Within Boltzmann equation in PBEsol, ullmannite-type IrSbSe [P213] (temperature: 300) is found to have a mean lattice thermal conductivity in PBEsol at 300 K of 19.2 W/(m K).